We ran r2SCAN on lenaite (silver iron sulfide) (temp. 300 K) and found that its lattice thermal conductivity along the a axis within a single 100 nm grain is 0.86 W/(m K), its intragrain lattice thermal conductivity along b for a grain size of 100 nm is 0.86 W/(m K) and its lattice thermal conductivity along the c axis within a single 100 nm grain is 0.77 W/(m K).